Simulation summary

At the optPBE-vdW level, BaPt4Y (space group F-43m) shows a unit cell volume (24 atoms) of 491.9 Å³.

At the MACE-MPA-0 (machine-learned potential) level, bismuth antimonate (space group Cmmm) shows a unit cell volume (Z = 2) of 176.9 Å³.

At the PET-OMAD-S+D3(BJ) (machine-learned potential) level, Al2GaInO6 (space group R3) shows a unit-cell volume (hexagonal axes) of 286.7 Å³, a number of formula units Z of 3 and a volume per atom of 9.555 Å³.

At the PET-OMat (a learned potential that was trained on PBE), at its own relaxed structure and not DFT's level, B2 nickel monoaluminide (space group Pm-3m) shows a cell volume V of 24.02 Å³ and a number of atoms in the cell of 2.

According to MACE-MPA-0 (machine-learned potential), Ga2In2SeTe3 (space group Fmm2) has a cell volume of 974.9 Å³ and a number of formula units Z of 4.

At the HISS level, ScW5 (space group C2/m) shows a unit cell volume (12 atoms) of 196.4 Å³.

According to GGA-PBEsol, Pt5Sc2Zn (space group Pbam) has a unit cell volume of 245.4 Å³, a number of atoms in the cell of 16 and a volume per atom of 15.34 Å³.

At the r²SCAN level, InMo4O6 (space group P4/mbm) shows a conventional cell volume (Z = 2) of 268.6 Å³.

At the r²SCAN level, Cu3Pt2Y (space group Imm2) shows a unit-cell volume of 189.6 Å³ and a number of formula units Z of 2.

At the GGA-PBEsol level, Pb2Se9Sn3Sr (space group C2) shows a volume of the conventional unit cell (Z = 2) of 920.0 Å³ and a volume per atom of 30.67 Å³.

According to r²SCAN, Au7CaRa12 (space group R-3) has a volume of the unit cell (hexagonal axes, Z = 3) of 3019 Å³ and a volume per atom of 50.31 Å³.

At the r²SCAN level, Bi4PdRh (space group I422) shows a volume of the unit cell of 286.7 Å³, a number of formula units Z of 2 and a volume per atom of 23.89 Å³.

At the PET-OMat-S (machine-learned potential) level, Ir4Co5 (space group I4/mmm) shows a volume of the conventional unit cell (Z = 2) of 225.1 Å³.

According to GGA-PBEsol, SeSn2Te (space group R-3m) has a unit-cell volume (hexagonal axes) of 342.8 Å³ and a number of formula units Z of 3.

At the r2SCAN+rVV10 level, Ag3Sb2Sc (space group P4/nmm) shows a unit-cell volume of 988.8 Å³ and a number of atoms in the cell of 48.

According to SevenNet-l3i5 (machine-learned potential), PdSrZn4 (space group P-6m2) has a volume of the unit cell of 114.8 Å³, a number of formula units Z of 1 and a volume per atom of 19.13 Å³.